Calculated properties

## KSc(SO4)2 (P-3m1)
PBE0 results
net moment per formula unit: 0.00 μB

## NbNi8 (I4/mmm)
r2SCAN meta-GGA results
magnetic moment: 2.46 μB/formula unit